r²SCAN run on tetragonal ZrTa3C4 (I4/mmm, no. 139) finished: volume of the unit cell = 184.2 Å³, number of atoms in the cell = 16, volume per atom = 11.51 Å³
r2SCANh run on monoclinic Sr2MgTeO6 (C2/m, no. 12) finished: volume of the unit cell = 246.8 Å³, number of atoms in the cell = 20
rev-vdW-DF2 run on tetragonal BiSc4Se3 (P4/nmm, no. 129) finished: volume of the unit cell (Z = 2) = 349.3 Å³
HISS+SOC run on orthorhombic SrLaNaSSe2 (Cmcm, no. 63) finished: volume of the unit cell (24 atoms) = 659.6 Å³, volume per atom = 27.48 Å³
r2SCAN+rVV10 run on monoclinic TlOsOCl4 (C2/m, no. 12) finished: volume of the unit cell = 307.6 Å³, number of formula units Z = 2, volume per atom = 21.97 Å³
GGA-PBEsol run on tetragonal Pb7SnTe8 (P4/mmm, no. 123) finished: volume of the unit cell (Z = 1) = 530.1 Å³
PET-OMat-S (machine-learned potential) run on tetragonal TaMoCo5Ni (P4/mmm, no. 123) finished: volume of the unit cell = 94.38 Å³, number of formula units Z = 1, volume per atom = 11.80 Å³
r²SCAN run on orthorhombic SrAg2SnO4 (Pbcm, no. 57) finished: volume of the unit cell (Z = 4) = 528.0 Å³, volume per atom = 16.50 Å³
r2SCAN+rVV10 run on rhombohedral Sr2BiI (R-3m, no. 166) finished: volume of the unit cell (hexagonal axes, 12 atoms) = 483.2 Å³, volume per atom = 40.27 Å³
PET-OMat-S (machine-learned potential) run on rhombohedral PtCu2Co2 (R3m, no. 160) finished: volume of the unit cell (hexagonal axes, 15 atoms) = 187.7 Å³
r²SCAN run on Hf2WAu (P4/mmm) finished: volume of the unit cell (Z = 1) = 75.18 Å³
BLYP run on orthorhombic Cs2SO4 finished: volume of the unit cell = 634.2 Å³, number of formula units Z = 4
r²SCAN run on cubic SrGeF6 (Fm-3m, no. 225) finished: volume of the unit cell (Z = 4) = 595.0 Å³
PET-MAD-S 1.6 (machine-learned potential) run on CuPt-ordered InAlP2 (R3m) finished: volume of the unit cell (hexagonal axes) = 276.4 Å³, number of formula units Z = 3
HSEsol run on tetragonal TiSn2O4 (P4_2/mbc, no. 135) finished: volume of the unit cell (28 atoms) = 417.8 Å³
r²SCAN run on monoclinic Sr4RhPt (C2/c, no. 15) finished: volume of the unit cell = 779.0 Å³, number of atoms in the cell = 24
r²SCAN run on tetragonal LaCuZnGe2 (I-4m2, no. 119) finished: volume of the unit cell (10 atoms) = 188.1 Å³
LDA run on cubic K7LiS4 (P-43m, no. 215) finished: volume of the unit cell = 349.9 Å³, number of formula units Z = 1
GGA-PBEsol run on Mn2FePtNi8 (Cm) finished: volume of the unit cell = 269.4 Å³, number of atoms in the cell = 24
r²SCAN run on MAX-phase V2GeC finished: volume of the unit cell (8 atoms) = 93.84 Å³, volume per atom = 11.73 Å³
r²SCAN run on tetragonal Ba4MgAgSi2 (I4/mcm, no. 140) finished: volume of the unit cell = 1021 Å³, number of atoms in the cell = 32
r²SCAN run on trigonal Ag2GaAlO4 (P-3m1, no. 164) finished: volume of the unit cell (8 atoms) = 91.92 Å³
r²SCAN run on MnPtBe2 (Fm-3m) finished: volume of the unit cell (Z = 4) = 176.6 Å³
GGA-PBEsol run on orthorhombic Cu2InAl3 (Fmm2, no. 42) finished: volume of the unit cell = 374.7 Å³, number of formula units Z = 4